First-principles data

HSE run on BaTiWO6 in P312, #149 finished: unit-cell volume (Z = 1) = 133.2 Å³
r2SCAN+rVV10 run on SrSnP in P4/nmm, #129 finished: unit cell volume = 169.6 Å³, number of atoms in the cell = 6
PBE+D3(BJ) run on BaCd2P2 in P-3m1, #164 finished: unit-cell volume (Z = 1) = 127.2 Å³
r²SCAN run on Ca2BiH in P4/nmm, #129 finished: conventional cell volume (Z = 2) = 190.0 Å³
WC run on Co3AlFe2 in P-3m1 finished: unit cell volume (Z = 1) = 67.52 Å³
r²SCAN run on B2 LaHg finished: unit cell volume = 59.79 Å³, number of formula units Z = 1
SevenNet-l3i5 (machine-learned potential) run on ordered Zr0.5Ti0.5O2 in Pc, #7 finished: volume of the unit cell = 135.9 Å³, number of atoms in the cell = 12
r2SCAN+rVV10 run on SbB3O6 in C2, #5 finished: conventional cell volume (Z = 2) = 214.0 Å³
AM05 run on Mg3Pd2CuGa3 in P-62m, #189 finished: cell volume V (Z = 1) = 142.0 Å³, volume per atom = 15.77 Å³
r²SCAN run on Ba2AgZn2 in C2/m, #12 finished: volume of the conventional unit cell (Z = 4) = 632.8 Å³
GGA-PBEsol run on Rb2AgTlF6 in Fm-3m, #225 finished: volume of the conventional unit cell = 732.5 Å³, number of atoms in the cell = 40, volume per atom = 18.31 Å³
SevenNet-0 (machine-learned potential) run on rock-salt CsCl in Fm-3m finished: cell volume = 342.2 Å³, number of atoms in the cell = 8
HSEsol+SOC run on AuPd2In3 in P4/mmm, #123 finished: volume of the conventional unit cell = 105.3 Å³, number of formula units Z = 1
GGA-PBEsol run on GaAl2PSb2 in P3m1, #156 finished: cell volume (Z = 1) = 157.1 Å³
r2SCAN+rVV10 run on Ga2BiSb in I-42d, #122 finished: cell volume = 478.9 Å³, number of atoms in the cell = 16, volume per atom = 29.93 Å³
r²SCAN run on RbScS2 in R-3m finished: unit cell volume (hexagonal axes, Z = 3) = 292.1 Å³